Computed values

formula; symmetry; theory; result; experiment
rhombohedral Y₂Ti₂Co₁₅; No. 166; r2SCAN; "energy above the hull (EAH) 27 meV atom⁻¹; atomisation energy per atom 4.78 eV per atom; Fermi-level density of states 0.62 per eV per atom; γ_bare 27.7 mJ/(mol K²); density 7.77 g/cm^3"; -
monoclinic Zn₃Ga₁₃; No. 8; r2SCAN; "energy above the hull (EAH) 103 meV atom⁻¹; atomisation energy per atom 2.48 eV per atom; Fermi-level density of states 0.38 per eV per atom; γ_bare 14.2 mJ/(mol K²); density 6.51 g/cm^3"; -
tetragonal TiFeNi₆; No. 123; r2SCAN; "energy above the hull (EAH) 36 meV atom⁻¹; atomisation energy per atom 4.92 eV per atom; Fermi-level density of states 0.59 per eV per atom; γ_bare 11.04 mJ/(mol K²); density 8.50 g/cm^3"; -
monoclinic NbNi₂TeSe₂; No. 11; r²SCAN+rVV10; "energy above the hull (EAH) 39 meV atom⁻¹; atomisation energy per atom 4.64 eV per atom; Fermi-level density of states 0.37 per eV per atom; γ_bare 5.22 mJ/(mol K²); density 6.69 g/cm^3; DFT+SOC formation energy -0.553 eV per atom"; -
monoclinic Ca₃LaY₂Te₆; No. 12; r²SCAN+rVV10; "energy above the hull (EAH) 37 meV atom⁻¹; atomisation energy per atom 4.64 eV per atom; Fermi-level density of states 0.44 per eV per atom; γ_bare 12.4 mJ/(mol K²); density 5.38 g/cm^3; DFT+SOC formation energy -1.751 eV per atom"; -
orthorhombic Zr₅FeAu₂; No. 55; r2SCAN; "energy above the hull (EAH) 77 meV atom⁻¹; atomisation energy per atom 5.30 eV per atom; Fermi-level density of states 0.81 per eV per atom; γ_bare 15.28 mJ/(mol K²); density 9.21 g/cm^3; DFT+SOC formation energy -0.344 eV per atom"; -
Ti12InSn3; Pmmm; r2SCAN; "energy above the hull (EAH) 3 meV atom⁻¹; atomisation energy per atom 4.58 eV per atom; Fermi-level density of states 0.60 per eV per atom; γ_bare 22.6 mJ/(mol K²); density 5.92 g/cm^3; DFT+SOC formation energy -0.305 eV per atom"; -
monoclinic VO₂Te; No. 12; r²SCAN+U+rVV10; "energy above the hull (EAH) 303 meV atom⁻¹; Fermi-level density of states 0.30 per eV per atom; γ_bare 2.80 mJ/(mol K²); density 5.45 g/cm^3; DFT+SOC formation energy -1.556 eV per atom"; -
tetragonal SrCrNiP₂; No. 119; r2SCAN; "energy above the hull (EAH) 0.0 meV atom⁻¹; atomisation energy per atom 4.22 eV per atom; Fermi-level density of states 0.25 per eV per atom; γ_bare 3.00 mJ/(mol K²); density 4.87 g/cm^3"; -
tetragonal Y₂MgRu₂; No. 127; r2SCAN; "energy above the hull (EAH) 68 meV atom⁻¹; atomisation energy per atom 4.72 eV per atom; Fermi-level density of states 0.71 per eV per atom; γ_bare 8.35 mJ/(mol K²); density 6.37 g/cm^3"; -
Sr2Mg12Ga7; P-3; r2SCAN; "energy above the hull (EAH) 23 meV atom⁻¹; atomisation energy per atom 2.33 eV per atom; Fermi-level density of states 0.49 per eV per atom; γ_bare 24.1 mJ/(mol K²); density 3.35 g/cm^3"; -
rhombohedral Hf₃Zr₄TaN₈; No. 166; r2SCAN; "energy above the hull (EAH) 84 meV atom⁻¹; atomisation energy per atom 7.31 eV per atom; Fermi-level density of states 0.33 per eV per atom; γ_bare 12.5 mJ/(mol K²); density 10.6 g/cm^3; DFT+SOC formation energy -1.804 eV per atom"; -
ZrMnPt6; P4/mmm; r2SCAN; "energy above the hull (EAH) 0.0 meV atom⁻¹; atomisation energy per atom 6.20 eV per atom; Fermi-level density of states 0.68 per eV per atom; γ_bare 12.88 mJ/(mol K²); density 17.47 g/cm^3; DFT+SOC formation energy -0.797 eV per atom"; -
tetragonal SrLaIn₆; No. 123; r2SCAN; "energy above the hull (EAH) 62 meV atom⁻¹; atomisation energy per atom 3.00 eV per atom; Fermi-level density of states 0.56 per eV per atom; γ_bare 10.56 mJ/(mol K²); density 6.91 g/cm^3"; -
monoclinic CuS₂; No. 12; r2SCAN; "energy above the hull (EAH) 28 meV atom⁻¹; atomisation energy per atom 3.43 eV per atom; Fermi-level density of states 0.43 per eV per atom; γ_bare 3.00 mJ/(mol K²); density 4.24 g/cm^3"; CuS2 (pyrite type, Pa-3): density 4.24 g/cm³
monoclinic RbNa₂(CO₃)₂; No. 12; r2SCAN; "energy above the hull (EAH) 69 meV atom⁻¹; atomisation energy per atom 4.87 eV per atom; Fermi-level density of states 0.44 per eV per atom; γ_bare 11.3 mJ/(mol K²); density 2.57 g/cm^3"; -
CuGa5; Cmmm; r2SCAN; "energy above the hull (EAH) 132 meV atom⁻¹; atomisation energy per atom 2.93 eV per atom; Fermi-level density of states 0.36 per eV per atom; γ_bare 5.16 mJ/(mol K²); density 6.54 g/cm^3"; -
tetragonal LiScPd₂; No. 123; r2SCAN; "energy above the hull (EAH) 0.0 meV atom⁻¹; atomisation energy per atom 4.20 eV per atom; Fermi-level density of states 0.33 per eV per atom; γ_bare 3.12 mJ/(mol K²); density 7.05 g/cm^3"; -
orthorhombic HfTaMo; No. 38; r2SCAN; "energy above the hull (EAH) 46 meV atom⁻¹; atomisation energy per atom 6.74 eV per atom; Fermi-level density of states 0.91 per eV per atom; γ_bare 6.42 mJ/(mol K²); density 13.4 g/cm^3; DFT+SOC formation energy -0.090 eV per atom"; -
monoclinic Ti₂Ta₈Ir; No. 12; r2SCAN; "energy above the hull (EAH) 80 meV atom⁻¹; atomisation energy per atom 7.43 eV per atom; Fermi-level density of states 1.10 per eV per atom; γ_bare 28.5 mJ/(mol K²); density 15.12 g/cm^3; DFT+SOC formation energy -0.154 eV per atom"; -
tetragonal WNi₁₂Al₃; No. 123; r2SCAN; "energy above the hull (EAH) 1 meV atom⁻¹; atomisation energy per atom 5.00 eV per atom; Fermi-level density of states 0.35 per eV per atom; γ_bare 13.3 mJ/(mol K²); density 9.05 g/cm^3; DFT+SOC formation energy -0.340 eV per atom"; -
tetragonal La₂Pd₃AgAs₄; No. 115; r2SCAN; "energy above the hull (EAH) 34 meV atom⁻¹; atomisation energy per atom 4.37 eV per atom; Fermi-level density of states 0.33 per eV per atom; γ_bare 7.8 mJ/(mol K²); density 8.27 g/cm^3"; -
orthorhombic La₂Ni₂Ga; No. 71; r2SCAN; "energy above the hull (EAH) 24 meV atom⁻¹; atomisation energy per atom 4.45 eV per atom; Fermi-level density of states 0.70 per eV per atom; γ_bare 8.20 mJ/(mol K²); density 7.54 g/cm^3"; -
tetragonal BaPdSnSi₂; No. 107; r2SCAN; "energy above the hull (EAH) 94 meV atom⁻¹; atomisation energy per atom 4.25 eV per atom; Fermi-level density of states 0.34 per eV per atom; γ_bare 4.00 mJ/(mol K²); density 6.17 g/cm^3; DFT+SOC formation energy -0.500 eV per atom"; -